DFT results

Within DFT-r2SCAN, WMo3S8 (space group P-6m2) is found to have a temperature derivative of the valence band maximum energy at 300 K without thermal expansion of -0.01 meV/K, a ZPR_v at fixed lattice constants of 1 meV and a phonon-induced shift of the valence band top at T = 300 K in a fixed cell of 0.00 meV.